Computed values

calcium tin vanadium oxide (Ca₂SnVO₆) (space group P2₁/c), T = 300 K by r2SCAN+U → cubic-to-harmonic force ratio in percent at classical thermal displacements 16, four-phonon scattering as a percentage of all scattering of heat-carrying phonons 4, coherences' conductivity κC as a percentage of total lattice thermal conductivity 10
AgMgO₇P₂ (space group C2), T = 300 K by r²SCAN → cubic-to-harmonic force ratio in percent at classical thermal displacements 13, four-phonon scattering as a percentage of all scattering of heat-carrying phonons 18, coherences' conductivity κC as a percentage of total lattice thermal conductivity 10
Al4CON2 (space group I-42m), at 600 K by r²SCAN → cubic-to-harmonic force ratio in percent at classical thermal displacements 17, four-phonon scattering as a percentage of all scattering of heat-carrying phonons 9, coherences' conductivity κC as a percentage of total lattice thermal conductivity 2
lutetium yttrium oxide (LuY₇O₁₂) (space group I2₁2₁2₁), T = 300 K by r²SCAN → cubic-to-harmonic force ratio in percent at classical thermal displacements 14, four-phonon scattering as a percentage of all scattering of heat-carrying phonons 2, coherences' conductivity κC as a percentage of total lattice thermal conductivity 6
sodium copper scandium fluoride (Na₂CuScF₇) (space group Pnma), T = 300 K by r²SCAN → cubic-to-harmonic force ratio in percent at classical thermal displacements 21, four-phonon scattering as a percentage of all scattering of heat-carrying phonons 13, coherences' conductivity κC as a percentage of total lattice thermal conductivity 56
vanadium dioxide (space group Pnma), T = 300 K by r2SCAN+U → cubic-to-harmonic force ratio in percent at classical thermal displacements 15, four-phonon scattering as a percentage of all scattering of heat-carrying phonons 13, coherences' conductivity κC as a percentage of total lattice thermal conductivity 3
Mg3Al2N4 (space group C2/c), at 600 K by r²SCAN → cubic-to-harmonic force ratio in percent at classical thermal displacements 18, four-phonon scattering as a percentage of all scattering of heat-carrying phonons 17, coherences' conductivity κC as a percentage of total lattice thermal conductivity 27
half-Heusler DyPtSb, T = 300 K by r²SCAN → cubic-to-harmonic force ratio in percent at classical thermal displacements 16, four-phonon scattering as a percentage of all scattering of heat-carrying phonons 8, coherences' conductivity κC as a percentage of total lattice thermal conductivity 1